Simulation summary

barium magnesium antimonide BaMg$_5$Sb$_4$ (space group P$\bar{3}$m1, no. 164) by r2SCAN+rVV10 -> W$_{ad}$ on Mg(0001) (r²SCAN+rVV10) 0.62 J/m2
CuMgInTe3 (space group Cm), Li on Mg's site by r2SCAN+rVV10 with HSE06 band edges -> charge-state transition level (-/0) referenced to the VBM 0.22 eV, charge-state transition level (-/0) under the CBM 1.20 eV
chromium titanium oxide Cr$_2$TiO$_5$ (space group Cmcm, no. 63) by r2SCAN+U -> distance between the nearest titanium and oxygen atoms 1.84 Å, distance between the nearest chromium and oxygen atoms 1.94 Å
ordered Hg$_{0.8}$Zn$_{0.2}$Se (space group R$\bar{3}$m, no. 166) by PBEsol -> density of states within about 0.2 eV of the Fermi energy 0.414 states/eV per atom
BeHgSi2As4 (space group I-4) by r²SCAN -> calculated bandgap 1.33 eV
lanthanum rhodium selenide La$_2$RhSe (space group R$\bar{3}$m, no. 166) by PBEsol -> lowest zone-center optical phonon frequency (negative if imaginary) 76.46 cm⁻¹, ab-plane electron-phonon resistivity at room temperature 33.03 uOhm cm, phonon-limited resistivity along the c axis at room temperature 25.79 uOhm cm, electron-phonon coupling parameter 0.351, electron mean free path (EMFP) at room temperature 6.524 nm
P4/nmm TaMoN(001) on Fm-3m Ag(100) by r2SCAN+rVV10 -> W$_{sep}$ 1.50 J/m2, d$_{min}$ (film–substrate) 2.42 Å, V$_{CPD}$ -1.62 eV
barium indium arsenide BaIn$_2$As$_2$ (space group P2$_1$/m, no. 11) by r2SCAN+rVV10 -> mean Bader atomic volume of barium 28.3 Å3, mean Bader atomic volume of indium 25.5 Å3, mean Bader atomic volume of arsenic 33.3 Å3
intermetallic Mn$_5$In$_2$Al (space group I4/mmm, no. 139) by MACE-MPA-0 (machine-learned potential) (remark: doubtful: it relaxed to a cell whose proportions differ from the given one's by over 8%; without LO-TO splitting) -> top zone-centre optical mode 290 cm⁻¹
weberite-type Ho$_3$TaO$_7$ by r²SCAN -> C11 196 GPa, C12 83.1 GPa, C13 115 GPa, C22 312 GPa, C23 117 GPa, C33 331 GPa
Sr$_2$SnO$_2$SeS (space group Cm, no. 8), +1% (100) biaxial strain by r²SCAN (remark: without LO-TO splitting) -> top zone-centre optical mode 598 cm⁻¹
Sr6ZrO8 (space group Fm-3m), Al on Zr's site by r2SCAN with HSE06 band edges (remark: further charges may be stable) -> charge-state transition level (-/0) referenced to the VBM 1.64 eV, charge-state transition level (-/0) under the CBM 3.66 eV
intermetallic Mn$_2$Pd$_5$Sn (space group Pbam, no. 55) by r²SCAN -> E$_{form}$ -0.52 eV/atom
MgCo3B2 (space group P6/mmm) by r²SCAN -> electron occupation of the 3d subshell per cobalt atom 7.9, occupied Co 3d band center relative to the Fermi level -2.12 eV, electron occupation of the 2p subshell per boron atom 2.7, occupied B 2p band center relative to the Fermi level -4.43 eV
Cs$_5$AsP$_4$Se$_{12}$ (space group P4$_2$/m, no. 84) by r2SCAN+rVV10 -> m$_e$* (∥ ab) 14 m₀, electron effective mass m$_e$* along the c direction 1.0 m₀
Na2Mg(CO3)2 (space group R-3) by r²SCAN -> density of states effective mass for electrons 1.3 m₀, CB effective density of states at room temperature 3.6e+19 per cm³, energy separation between the two lowest conduction bands 0.82 eV, hole effective mass 25 m₀, m*$_{DOS}$,h 25 m₀, hole effective density of states (Nv) at room temperature 3.1e+21 per cm³
zinc selenide ZnSe (space group R3m, no. 160), holes by r2SCAN+SOC -> Seebeck coefficient at 900 K and a carrier concentration of 1e+18 cm⁻³ 654 uV/K, Seebeck coefficient at 900 K and a carrier concentration of 1e+19 cm⁻³ 456 uV/K, Seebeck coefficient at 900 K and a carrier concentration of 1e+20 cm⁻³ 264 uV/K, Seebeck coefficient at 900 K and a carrier concentration of 1e+21 cm⁻³ 112 uV/K
intermetallic Sr$_2$Ir$_4$InSn$_3$ (space group P$\bar{4}$m2, no. 115) by r²SCAN -> DOS at the Fermi level 0.43 per eV per atom
NbW$_2$S$_5$Te (space group Cm, no. 8), -0.5% (010) biaxial strain by r2SCAN+D3(BJ) -> length of lattice vector a 12.66 Å, b 3.301 Å, cell parameter along the c axis 9.919 Å, volumetric mass density 7.067 g/cm3, ⟨d$_{NN}$⟩ 2.442 Å, minimum first-shell distance around W 2.383 Å
scandium niobium germanide ScNbGe (space group P4/nmm, no. 129) by PET-OMAD-S (machine-learned potential) -> volume per atom 18.5 Å³/atom
intermetallic La$_2$CuAl$_3$ (space group P6$_3$/mmc, no. 194) by r²SCAN -> shear modulus 38.4 GPa, Young's modulus 98.0 GPa, Poisson's ratio (μ) 0.27, volumetric mass density 5.48 g/cm3, incompressibility K 72.1 GPa, universal anisotropy 0.20
CdGaSbSe (space group R3m) by r2SCAN and r2SCAN+rVV10 -> ε$_s$ 12.8
calcium copper chromium selenide CaCuCrSe$_3$ (space group P2$_1$/m, no. 11) by r²SCAN -> magnetic moment 0.00 Bohr magnetons per atom
Zr(HPO$_3$)$_2$ (space group P$\bar{3}$, no. 147), mobile electrons by HSE06+SOC -> peak τ-scaled power factor σS²/τ at room temperature 5.5 ×10¹⁰ W/(m K² s), peak τ-scaled power factor σS²/τ at 600 K 19 ×10¹⁰ W/(m K² s), peak τ-scaled power factor σS²/τ at 900 K 33 ×10¹⁰ W/(m K² s)